Computed values

| Formula | Symmetry | Case | Theory | Result |
|---|---|---|---|---|
| La4MgAgZn2 | R-3m | - | r²SCAN | average net Bader charge per La atom 1.06 e; average net Bader charge per Mg atom -0.07 e; average net Bader charge per Ag atom -1.42 e; average net Bader charge per Zn atom -1.36 e |
| Ba2CdTeO6 | R-3 | - | r²SCAN+SOC | spin splitting of the valence band 0.00 meV; k-linear spin-splitting coefficient of the valence band 0.00 eV Å; spin splitting of the conduction band 0.00 meV; CB spin-splitting coefficient α 0.00 eV Å |
| Sr3Fe3SbSi2O14 | P321 | - | r²SCAN+U | K<sub>0</sub> 102 GPa |
| hexagonal Al<sub>2</sub>CaO<sub>4</sub> | - | p-type conduction | r²SCAN+SOC | thermopower at 900 K for a doping level of 1e+18 cm⁻³ 787 μV K⁻¹; thermopower at 900 K for a doping level of 1e+19 cm⁻³ 589 μV K⁻¹; thermopower at 900 K for a doping level of 1e+20 cm⁻³ 391 μV K⁻¹; thermopower at 900 K for a doping level of 1e+21 cm⁻³ 196 μV K⁻¹ |
| triclinic P<sub>2</sub>TeO<sub>7</sub> | P-1, triclinic | 300 K | r²SCAN+rVV10 | size of cubic forces relative to harmonic forces in per cent for classical thermal motion 13; 4ph percentage of the scattering rate of heat-carrying modes 19; Wigner coherence term as a percentage of total κ<sub>L</sub> 17 |
| tetragonal AlIn<sub>4</sub>CuSe<sub>8</sub> | P-42m, tetragonal | - | r²SCAN+rVV10 | calculated bandgap 0.7 eV |
| Nb2VIr | P42/mmc | - | r²SCAN | lightness (L*) 85; CIE a* -1; yellowness (b*) 2; C* 2 |
| tetragonal SnLa<sub>3</sub>O<sub>2</sub> | I4/mmm, tetragonal | - | SCAN | calculated bandgap 0.0 eV |